Simulation summary

Crystal; Space group; Method; Worst-axis ρ_0λ [×10⁻¹⁶ Ω m²]
tetragonal Hf1 Rh5 Sc4; No. 123; r2SCAN meta-GGA; 15.2